## GaBiSrO₄ [No. 63], holes
HSE06+SOC results
Seebeck coefficient (1e+18 cm⁻³ doping, 900 K): 771 μV K⁻¹
Seebeck coefficient (1e+19 cm⁻³ doping, 900 K): 573 μV K⁻¹
Seebeck coefficient (1e+20 cm⁻³ doping, 900 K): 375 μV K⁻¹
Seebeck coefficient (1e+21 cm⁻³ doping, 900 K): 184 μV K⁻¹

## melt-quenched amorphous Al-Si-O-N (cation ratio Al:Si = 70:30, N/(N+O) = 0.25)
r2SCAN+rVV10 results
remark: a learned potential made the glass
electronic dielectric constant: 3.05
static dielectric constant: 8.06